First-principles data

According to DFT-r2SCAN, Si3As4 (P-43m) (remark: without LO-TO splitting) has a highest optical phonon frequency at Γ of 432 1/cm.